crystal; space group; theory; result
Cs5PaO6; C2/m; r²SCAN+rVV10; "abs(m_spin) on Pa (SOC) 0.16 μB; abs(m_spin) on O (SOC) 0.23 μB; total spin mag. moment incl. SO coupling 1.67 μB per formula unit"
OsNa2Br6; P21/c, monoclinic; r²SCAN+rVV10; abs(m_spin) on Os (SOC) 1.13 μB